We ran MACE-MPA-0 (machine-learned potential) on Bi2SeO6 (#64) and found that its cell volume is 478.5 Å³ and its number of formula units Z is 4.

When Fe4Pt5Ni7 intermetallic (#115) is calculated with PBEsol, the cell volume is 196.3 Å³ and the number of atoms in the cell is 16.

We ran r2SCAN on Al4Si9P3 (#115) and found that its cell volume (Z = 1) is 329.8 Å³ and its volume per atom is 20.61 Å³.

When B8P5Sb3 (#6) is calculated with PBEsol, the cell volume (16 atoms) is 218.9 Å³.